P41212 Ti5Si4(001) on Pmn21 AgCd2GaS4(100)
functional: r²SCAN+rVV10 with HSE06 band edges
remark: this method failed a lab check: a barrier's change between two metals on one substrate
electron barrier: 0.31 eV
hole barrier: 1.92 eV